According to r2SCAN with HSE06 band edges, Cl on O's site in Hf3ZrO8 (space group P-1) (site 2i at 0.43 0.35 0.83, in the growth that favours it most) (remark: further charges may be stable) has a charge-state +1 formation energy (E$_F$ at the VB maximum) of -1.64 eV and a charge-state 0 formation energy (E$_F$ at the VB maximum) of 2.97 eV. According to r2SCAN+rVV10 with HSE06 band edges, Sn at the In position (SnIn) in monoclinic In$_2$Se$_3$ (indium selenide) (space group No. 9) (site 4a at 0.03 0.26 0.5, in the growth that favours it most) has a charge-state +1 formation energy (E$_F$ at the VB maximum) of -0.37 eV and a charge-state -1 formation energy (E$_F$ at the VB maximum) of 2.25 eV. According to r2SCAN with HSE06 band edges, F at the O position (FO) in cubic Sr$_6$ZrO$_8$ (strontium zirconium oxide) (space group No. 225) (site 24e at 0.21 0 0, in the growth that favours it most) (remark: further charges may be stable) has a charge-state +1 formation energy (E$_F$ at the VB maximum) of -3.76 eV and a charge-state 0 formation energy (E$_F$ at the VB maximum) of 1.15 eV. According to r2SCAN with HSE06 band edges, Cu vacancy in SrCu2GeSe4 (space group Ama2) (in the growth that favours it most) has a charge-state 0 formation energy (E$_F$ at the VB maximum) of 0.74 eV and a charge-state -1 formation energy (E$_F$ at the VB maximum) of 0.83 eV. According to r2SCAN with HSE06 band edges, interstitial Al in SrAl2S4 (space group Fddd) (in the growth that favours it most) has a charge-state -3 formation energy (E$_F$ at the VB maximum) of 16.76 eV. At the r2SCAN with HSE06 band edges level, Sn at the Bi position (SnBi) in alpha-Bi$_2$O$_3$ (space group No. 14) (site 4e at 0.02 0.18 0.36, in the growth that favours it most) shows a charge-state 0 formation energy (E$_F$ at the VB maximum) of 1.75 eV and a charge-state -1 formation energy (E$_F$ at the VB maximum) of 3.43 eV. At the r2SCAN with HSE06 band edges level, a Pt monovacancy (VPt) in monoclinic Mg$_2$Pt$_3$O$_8$ (magnesium platinum oxide) (space group No. 12) (site 2a at 0 0 0, in equilibrium with the phases into which the crystal would decompose) (remark: further charges may be stable) shows a charge-state -1 formation energy (E$_F$ at the VB maximum) of 4.44 eV, a charge-state -2 formation energy (E$_F$ at the VB maximum) of 4.96 eV, a charge-state -3 formation energy (E$_F$ at the VB maximum) of 7.30 eV and a charge-state -4 formation energy (E$_F$ at the VB maximum) of 10.42 eV. At the r2SCAN with HSE06 band edges level, As at the P position (AsP) in triclinic BaP$_8$ (barium phosphide) (space group No. 2) (site 2i at 0.1 0.38 0.67, in the growth that favours it most) shows a charge-state +2 formation energy (E$_F$ at the VB maximum) of 1.03 eV, a charge-state +1 formation energy (E$_F$ at the VB maximum) of 0.39 eV and a charge-state 0 formation energy (E$_F$ at the VB maximum) of 0.06 eV. At the r2SCAN with HSE06 band edges level, a Zr-on-Ba antisite defect (ZrBa) in NASICON-type BaZr$_4$P$_6$O$_{24}$ (in the growth that favours it most) (remark: further charges may be stable) shows a charge-state +2 formation energy (E$_F$ at the VB maximum) of -3.93 eV, a charge-state +1 formation energy (E$_F$ at the VB maximum) of -0.29 eV, a charge-state 0 formation energy (E$_F$ at the VB maximum) of 4.07 eV and a charge-state -1 formation energy (E$_F$ at the VB maximum) of 9.88 eV. At the r2SCAN with HSE06 band edges level, a W-on-Sn antisite defect (WSn) in cubic Cu$_6$SnWSe$_8$ (copper tin tungsten selenide) (space group No. 216) (in the growth that favours it most) (remark: further charges may be stable) shows a charge-state +2 formation energy (E$_F$ at the VB maximum) of 0.00 eV, a charge-state +1 formation energy (E$_F$ at the VB maximum) of 0.54 eV and a charge-state 0 formation energy (E$_F$ at the VB maximum) of 1.32 eV. At the r2SCAN+rVV10 with HSE06 band edges level, Cu vacancy in BaYCuTe3 (space group Cmcm) (in the growth that favours it most) shows a charge-state +1 formation energy (E$_F$ at the VB maximum) of 1.19 eV, a charge-state 0 formation energy (E$_F$ at the VB maximum) of 0.56 eV and a charge-state -1 formation energy (E$_F$ at the VB maximum) of 0.58 eV. According to r2SCAN with HSE06 band edges, a Sr monovacancy (VSr) in orthorhombic Sr$_2$GeO$_4$ (space group No. 70) (in the growth that favours it most) has a charge-state 0 formation energy (E$_F$ at the VB maximum) of 4.21 eV, a charge-state -1 formation energy (E$_F$ at the VB maximum) of 4.63 eV and a charge-state -2 formation energy (E$_F$ at the VB maximum) of 6.90 eV. At the r2SCAN with HSE06 band edges level, Al at the Zn position (AlZn) in monoclinic La$_2$ZnPtO$_6$ (lanthanum zinc platinum oxide) (space group No. 14) (in the growth that favours it most) shows a charge-state 0 formation energy (E$_F$ at the VB maximum) of 1.68 eV and a charge-state -1 formation energy (E$_F$ at the VB maximum) of 4.44 eV. At the r2SCAN+rVV10 with HSE06 band edges level, F at the Te position (FTe) in rhombohedral CaSrTeSe (space group No. 160) (in the growth that favours it most) shows a charge-state +1 formation energy (E$_F$ at the VB maximum) of -1.19 eV, a charge-state 0 formation energy (E$_F$ at the VB maximum) of 0.98 eV and a charge-state -1 formation energy (E$_F$ at the VB maximum) of 3.88 eV. According to r2SCAN with HSE06 band edges, an Y monovacancy (VY) in rhombohedral Y$_6$SeO$_{12}$ (space group No. 148) (in equilibrium with the phases into which the crystal would decompose) has a charge-state -3 formation energy (E$_F$ at the VB maximum) of 10.31 eV. At the r2SCAN with HSE06 band edges level, Fe at the Mg position (FeMg) in clinoenstatite-type MgGeO$_3$ (site 4e at 0 0.09 0.25, in the growth that favours it most) shows a charge-state +2 formation energy (E$_F$ at the VB maximum) of -2.44 eV and a charge-state +1 formation energy (E$_F$ at the VB maximum) of -2.46 eV. According to r2SCAN with HSE06 band edges, O at the As position (OAs) in rhombohedral Ga$_4$CdAs$_4$S (space group No. 160) (site 3a at 0 0 0.05, in the growth that favours it most) (remark: further charges may be stable) has a charge-state +1 formation energy (E$_F$ at the VB maximum) of 1.59 eV, a charge-state 0 formation energy (E$_F$ at the VB maximum) of 2.46 eV and a charge-state -1 formation energy (E$_F$ at the VB maximum) of 3.17 eV. According to r2SCAN+rVV10 with HSE06 band edges, Be at the B position (BeB) in monoclinic Sn$_5$BF$_{13}$ (space group No. 14) (in the growth that favours it most) has a charge-state -1 formation energy (E$_F$ at the VB maximum) of 2.51 eV. At the r2SCAN+rVV10 with HSE06 band edges level, an Ag monovacancy (VAg) in monoclinic InAgTeS (space group No. 9) (in the growth that favours it most) shows a charge-state 0 formation energy (E$_F$ at the VB maximum) of 0.92 eV and a charge-state -1 formation energy (E$_F$ at the VB maximum) of 0.96 eV. At the r2SCAN+rVV10 with HSE06 band edges level, O on P's site in SrIn2P2 (space group P63/mmc) (in the growth that favours it most) shows a charge-state -1 formation energy (E$_F$ at the VB maximum) of 2.61 eV, a charge-state -2 formation energy (E$_F$ at the VB maximum) of 3.61 eV and a charge-state -3 formation energy (E$_F$ at the VB maximum) of 4.51 eV. According to r2SCAN with HSE06 band edges, Si on Sb's site in Ba3MgSb2O9 (space group P63/mmc) (in the growth that favours it most) (remark: further charges may be stable) has a charge-state 0 formation energy (E$_F$ at the VB maximum) of 2.06 eV and a charge-state -1 formation energy (E$_F$ at the VB maximum) of 3.93 eV. According to r2SCAN with HSE06 band edges, a Hg-on-Ag antisite defect (HgAg) in tetragonal AgHg$_2$AlS$_4$ (silver mercury aluminum sulfide) (space group No. 121) (in the growth that favours it most) has a charge-state +1 formation energy (E$_F$ at the VB maximum) of -1.13 eV and a charge-state 0 formation energy (E$_F$ at the VB maximum) of 0.43 eV. At the r2SCAN with HSE06 band edges level, a Ge-on-Li antisite defect (GeLi) in tetragonal CaLi$_2$GeO$_4$ (space group No. 121) (in the growth that favours it most) shows a charge-state +3 formation energy (E$_F$ at the VB maximum) of -6.18 eV, a charge-state +2 formation energy (E$_F$ at the VB maximum) of -3.48 eV, a charge-state +1 formation energy (E$_F$ at the VB maximum) of -0.76 eV, a charge-state 0 formation energy (E$_F$ at the VB maximum) of 4.18 eV, a charge-state -1 formation energy (E$_F$ at the VB maximum) of 9.28 eV and a charge-state -2 formation energy (E$_F$ at the VB maximum) of 14.40 eV. At the r2SCAN with HSE06 band edges level, a H interstitial (H$_{i}$) in cubic SrSnF$_6$ (strontium tin fluoride) (space group No. 225) (in the growth that favours it most) shows a charge-state +1 formation energy (E$_F$ at the VB maximum) of -3.28 eV, a charge-state 0 formation energy (E$_F$ at the VB maximum) of 2.87 eV and a charge-state -1 formation energy (E$_F$ at the VB maximum) of 8.70 eV.